[DFT-PBEsol] monoclinic Al3BNP3 (space group Cm, monoclinic): median energy of the optical transitions = 4.544 eV, shear modulus (Hill average) = 59.52 GPa, Young's modulus (Hill average) = 150.4 GPa, Poisson's ratio (Hill average) = 0.264, longitudinal speed of sound in a polycrystal = 8.345 km/s, transverse speed of sound in a polycrystal = 4.729 km/s